First-principles data

Crystal; Symmetry; Theory; Result
C40 VSi2; P6422; CHGNet 0.3.0 (machine-learned potential); "cell volume 114.5 Å³; number of atoms in the cell 9"
HfO8SiSn2; Imm2; PET-MAD-S 1.6 (machine-learned potential); "unit-cell volume 265.8 Å³; number of atoms in the cell 24; volume per atom 11.08 Å³"
F4K3S2Sb; P1; DFT-r2SCAN; "unit cell volume 442.0 Å³; number of atoms in the cell 20"
niobium(IV) oxide (NbO2); Fmm2; rVV10; "unit cell volume (Z = 4) 153.3 Å³; volume per atom 12.78 Å³"